Simulation summary

Calculations on γ-Be2(BO3)F with evGW0 from r2SCAN yield an evGW0 direct band gap of 10.50 eV. Calculations on C11b TaNi2 with r2SCAN meta-GGA yield a shear elastic modulus of 86 GPa and a Young modulus of 231 GPa. Calculations on Al2 Se6 Si1 Sn1 in P1 with HSE06 hybrid DFT yield a calculated minimum direct energy gap of 3.20 eV. Calculations on Lu2 O6 S1 in C2/c with HSE06 hybrid DFT yield a calculated minimum direct energy gap of 7.32 eV. Calculations on orthorhombic ZnGeN2 in Pna21 with r2SCAN meta-GGA yield a theoretical density of 6.07 g cm⁻³, a formation energy with respect to competing phases of -229 meV atom⁻¹ and a cohesive energy of 4.07 eV atom⁻¹. With DFT (PBE), we obtain for MoCr in Pm-3m a volume of 13.7 Å3/atom. With r2SCAN meta-GGA, we obtain for WGaGe2 in P42/mnm a theoretical density of 8.73 g cm⁻³, a cohesive energy of 4.51 eV atom⁻¹ and a Fermi-level density of states of 0.111 per eV per atom. Calculations on SrFe2O4 in Cm with r2SCAN meta-GGA yield a theoretical density of 4.32 g cm⁻³, a formation energy with respect to competing phases of 5 meV atom⁻¹ and a cohesive energy of 5.36 eV atom⁻¹.